HfRhSn (P-62c)
functional: DFT-r2SCAN
electronic density of states at the Fermi level N(E_F): 0.38 per eV per atom

Cu3NbSe3S (R3m)
functional: DFT-r2SCAN
NLO coefficient d_powder: 9.16 pm/V
maximum second-order NLO coefficient d for co-polarized fundamental and SH waves: 12.4 pm/V
Miller's delta: 0.048 pm/V

Ag2CO3 (P21/m), F_O center, Wyckoff position 4f (0.29, 0.63, 0.41), chemical potentials set by the host's decomposition products
functional: r2SCAN with HSE06 band edges
remark: further charges may be stable
ΔE_f(q = -1) with the Fermi energy at the VBM: 4.09 eV

CdZn3Se3Te(11-20) surface (P3m1), 4.1 Å slab
functional: HISS
remark: doubtful: it includes the strain energy of another functional's geometry
surface energy per unit area: 0.19 J m⁻²

Mn6Rh5Pt (Immm)
functional: DFT-r2SCAN
minimum Mn–Rh interatomic distance: 2.62 angstrom
minimum Mn–Pt interatomic distance: 2.65 angstrom

CGe4Si (P3m1)
functional: GFN1-xTB (tight binding)
average volume per atom: 20.4 Å³/atom

La4Ag2PbGa (R-3m), +3.6% strain along the [11-20] axis, no transverse cell relaxation
functional: DFT-r2SCAN
N(E) within ~0.2 eV of E_F: 0.976 states/eV per atom
elastic strain energy: 7.938 meV/atom
longitudinal stress in uniaxial tension (+) or compression (−): 2.452 GPa

GaZrS (P4/nmm)
functional: DFT-r2SCAN
ε_2 at 0.5 eV excluding the intraband (Drude) term: 24
ε_2 at 0.75 eV excluding the intraband (Drude) term: 12
ε_2 at 1 eV excluding the intraband (Drude) term: 8.6
ε_2 at 1.25 eV excluding the intraband (Drude) term: 11
ε_2 at 1.5 eV excluding the intraband (Drude) term: 13
ε_2 at 2 eV excluding the intraband (Drude) term: 14

Pd6Sn2P (P-62m)
functional: DFT-r2SCAN
free-carrier plasma energy without interband screening: 4.20 eV
lowest unscreened intraband plasma energy over electric-field directions: 3.98 eV
lowest plasmon energy ħω_pl: 14.51 eV
−ε′/ε″ (633 nm): 0.15
solar absorptance α_s (opaque): 42 %
luminous transmittance T_lum for a 10 nm thin film: 20 %

Zr3Ta3Al2C4 (P3m1), neutral V_Zr center (site 3 of 3), 36-atom supercell
functional: DFT-HSE06
N(E) within ~0.4 eV of E_F: 0.263 states/eV per atom

NbW3Ni4Ge4 (Pm), -0.75% equibiaxial strain in (001)
functional: DFT-r2SCAN
N(E) within ~0.4 eV of E_F: 0.433 states/eV per atom
elastic strain energy: 1.595 meV/atom
average in-plane normal stress (+ tensile, − compressive): -2.565 GPa

Cs3RbCd2F9 (P-3m1)
functional: DFT-r2SCAN
mean Bader basin volume V_Bader of Cs: 35.2 Å³
mean Bader basin volume V_Bader of Rb: 22.5 Å³
mean Bader basin volume V_Bader of Cd: 13.3 Å³
mean Bader basin volume V_Bader of F: 16.1 Å³

BaSeCl (Immm)
functional: PET-MAD-S 1.6 (machine-learned potential)
remark: without LO-TO splitting
ω_max(Γ): 276 cm-1

LaPtZn2Ge (Imm2)
functional: DFT-r2SCAN
electronic density of states at the Fermi level N(E_F): 0.46 per eV per atom

Ac2MgH8 (Imm2)
functional: DFT-r2SCAN
minimum Mg–H interatomic distance: 2.00 angstrom
NN H–H separation: 2.39 angstrom
minimum Ac–H interatomic distance: 2.43 angstrom

amorphous Sb-Te-Se (29 at.% Te and 15 at.% Se, balance Sb)
functional: r2SCAN with HSE06's shift
remark: a learned potential made the glass
index of refraction at 1550 nm: 5.158